First-principles data

Compound  Symmetry  System  Theory  Intragrain lattice thermal conductivity along a for a grain size of 100 nm [W/mK]  Phonon thermal conductivity in the b direction inside one 100 nm grain [W/mK]  Intragranular κ_lat along the c axis (grain size 100 nm) [W/mK]
double perovskite calcium magnesium tungstate  -  600 K  DFT (r2SCAN)  2.4  2.2  2.5
diindium pentatelluride(I)  -  300 K  r2SCAN+rVV10  2.3  0.54  0.33
orthorhombic Sr2Si  Pnma  at 600 K  DFT (r2SCAN)  0.67  0.77  0.72
rorisite (calcium chlorofluoride)  -  300 K  DFT (r2SCAN)  4.0  4.0  1.8